Simulation summary

spinel CdFe2O4; PBE; spin moment per Fe atom 3.62 μB
L12 FePd3 (Pm-3m); LDA; spin moment per Fe atom 3.17 μB; spin moment per Pd atom 0.35 μB; vs expt.: ordered moment 2.7 μB (Cu3Au type, for Fe), ordered moment 0.4 μB (for Pd, approximate value)